Hf3VP4 [P3m1] / r2SCAN / stiffness matrix element C11 223 GPa / stiffness matrix element C12 80.1 GPa / stiffness matrix element C13 88.3 GPa / stiffness matrix element C33 248 GPa / stiffness matrix element C44 131 GPa / stiffness matrix element C14 2.7 GPa
TiAlO3 [R-3], biaxially strained by +1% in the (0001) plane, cell otherwise fixed / r2SCAN+D3(BJ)-ATM / net magnetization 0.20 μB per atom
Zn(0001) deposited on Ti-terminated 312 MAX-structured Ti3SiC2(0001) / r2SCAN+rVV10 / interfacial work of separation 3.53 J/m2 / contact angle θ 0 deg / interfacial distance 2.25 angstrom
HfS3 [Cmcm], P on S's site, site 8g at 0.2 0.91 0.25 / HSE06 / (3+/+) thermodynamic transition level above the valence band edge 0.29 eV / (3+/+) thermodynamic transition level below the conduction band edge 1.50 eV / (+/0) thermodynamic transition level above the valence band edge 0.78 eV / donor ionization energy (+/0) 1.01 eV / acceptor ionization energy (0/-) 1.17 eV / (0/-) thermodynamic transition level below the conduction band edge 0.62 eV
CH2ClHgN5 [P21/c] / r2SCAN+rVV10 / electron density-of-states effective mass 0.76 mₑ / effective DOS Nc (T = 300 K) 1.7e+19 cm^-3 / energy separation between the two lowest conduction bands 0.62 eV / effective hole mass 6.7 mₑ / hole density-of-states effective mass 12 mₑ / hole effective density of states (Nv) at 300 K 1e+21 cm^-3
Co2B [I4/mcm] / vdW-DF-cx / formation enthalpy -0.27 eV/atom
K2Ag2SnSe4 [P2/c] / r2SCAN+rVV10 / formation enthalpy -0.75 eV/atom
ordered In0.5Al0.5Bi(110) surface [I-42d], top layer Bi, then InAl / r2SCAN+rVV10 / change in distance of the outermost Bi atoms from the slab midplane on relaxation 0.32 angstrom
Pt5B2 [C2/c] / r2SCAN / stiffness matrix element C46 -3.6 GPa
HfZr2TiN4(11-20) surface [P3m1], 7.7 Å thick film / r2SCAN / electron work function 3.87 eV
RbAg2FeV2O8 [P-3], neutral antisite vanadium on the Ag sublattice, 42-atom host supercell / PBEsol (remark: not the ground state; doubtful: the moment doesn't fit the electron count, so bands are partly filled on this k-mesh) / net spin magnetization integrated over the cell 14.37 μB / maximum local spin moment 3.471 μB
La2Cu2O5 [Pbam] / PBEsol+U / frequency of the highest polar LO mode 645 cm⁻¹
Lu2CuO4 [I4/mmm] / r2SCAN / ratio of bulk modulus to shear modulus 2.76 / longitudinal sound velocity 5.14 km/s / transverse elastic wave velocity vt 2.54 km/s / average sound velocity 2.85 km/s / Debye temperature θD 374 K / lower limit of lattice thermal conductivity 1.1 W/mK
AuNi4Cu4In3 [P3m1], at 3 GPa / PBEsol / volume per atom 13.3 Å3/atom
NiAlGe [F-43m] / WC / volume per atom 14.7 Å3/atom
rhombohedral LaFeO3 [R-3c], -2% uniaxial strain along [11-20] / r2SCAN / density of states N(E) averaged over approximately EF ± 0.2 eV 0.203 states/eV per atom / spin polarisation of the electronic states near the Fermi level -16.70 % / maximum local spin moment 3.885 μB / strain energy 3.237 meV per atom / longitudinal stress in uniaxial tension (+) or compression (−) -3.902 GPa [observed: unstrained LaFeO3 (Pnma): ordered moment = 4.6 μB (for Fe)]